First-principles data

We ran PET-OMat-S (machine-learned potential) on zirconium(II) fluoride (ZrF₂) (I4/mmm, #139) and found that its average volume per atom is 13.8 Å3/atom.
We ran r2SCAN on LiN3 (I-4m2) and found that its average volume per atom is 13.3 Å3/atom.